Simulation summary

Within r2SCAN+rVV10, Y8Ge3PSe3 (R-3m) is found to have an interstitial electron count per f.u. of 0.12.

cubic Cd1 Ho4 Rh1 (#216) was studied in r2SCAN, where its interstitial electron count per f.u. equals 0.04.

monoclinic C2 N2 O1 Y6 (#12) was studied in r2SCAN, where its interstitial electron count per f.u. equals 0.56.

tetragonal Ca5 Ge2 Pt1 (#140) was studied in r2SCAN, where its interstitial electron count per f.u. equals 0.03.

tetragonal Ag1 Ca8 N4 (#87) was studied in r2SCAN, where its interstitial electron count per f.u. equals 0.22.

ScHf3Zr2 (P-62m) was studied in r2SCAN, where its interstitial electron count per f.u. equals 0.02.